Simulation summary

* trigonal MgSn$_2$F$_6$ (P3m1): r²SCAN+rVV10 total magnetic moment per atom 0.00 μB/atom
* orthorhombic Cu$_3$O$_4$ (Pnnm): r2SCAN total magnetic moment per atom 0.14 μB/atom
* cubic YPtSn (F$\bar{4}$3m): r2SCAN total magnetic moment per atom 0.00 μB/atom
* monoclinic Mo$_3$O$_9$·H$_2$O (Cm): r²SCAN+rVV10 total magnetic moment per atom 0.00 μB/atom